| Formula | Symmetry | Method | Result |
|---|---|---|---|
| YMgAg2 | Fm-3m | r2SCAN | elastic constant (C11) 92.7 GPa; elastic constant (C12) 60.8 GPa; elastic constant (C44) 19.0 GPa |
| Fe2Pd2Au | C2/m | r2SCAN | elastic constant (C44) 51.7 GPa; elastic constant (C55) 43.2 GPa; elastic constant (C66) 93.8 GPa; elastic constant (C15) 36.3 GPa; elastic constant (C25) -12.6 GPa; elastic constant (C35) -32.4 GPa |
| Ag2InSe3 | Cc | r2SCAN+rVV10 | elastic constant (C44) 3.8 GPa; elastic constant (C55) 8.3 GPa; elastic constant (C66) 11.0 GPa; elastic constant (C15) 5.1 GPa; elastic constant (C25) -4.7 GPa; elastic constant (C35) -1.0 GPa |
| SrCaMg2In4 | R-3m | r2SCAN | elastic constant (C11) 74.7 GPa; elastic constant (C12) 17.4 GPa; elastic constant (C13) 28.5 GPa; elastic constant (C33) 31.5 GPa; elastic constant (C44) 26.1 GPa; elastic constant (C14) -8.6 GPa |
| Pt7Sn | Fm-3m | r2SCAN | elastic constant (C11) 300 GPa; elastic constant (C12) 216 GPa; elastic constant (C44) 53.7 GPa |
| SrAl2TeO6 | C2/c | r2SCAN | elastic constant (C46) -5.0 GPa |
| MgAlF5 | C2/c | r2SCAN | elastic constant (C46) 9.3 GPa |
| 4H-BaRhO3 | - | r2SCAN | elastic constant (C11) 195 GPa; elastic constant (C12) 85.5 GPa; elastic constant (C13) 76.4 GPa; elastic constant (C33) 239 GPa; elastic constant (C44) 43.6 GPa |
| LaRuPO | P4/nmm | r2SCAN | elastic constant (C11) 229 GPa; elastic constant (C12) 96.6 GPa; elastic constant (C13) 74.2 GPa; elastic constant (C33) 131 GPa; elastic constant (C44) 35.3 GPa; elastic constant (C66) 110 GPa |
| Ta7In | Cmmm | r2SCAN | elastic constant (C44) 86.2 GPa; elastic constant (C55) 87.4 GPa; elastic constant (C66) 67.5 GPa |
| RhPt3Sn4 | P2/m | r2SCAN | elastic constant (C46) 1.4 GPa |
| Y4MgPd5 | P4/mmm | r2SCAN | elastic constant (C11) 145 GPa; elastic constant (C12) 72.9 GPa; elastic constant (C13) 68.1 GPa; elastic constant (C33) 165 GPa; elastic constant (C44) 33.3 GPa; elastic constant (C66) 37.1 GPa |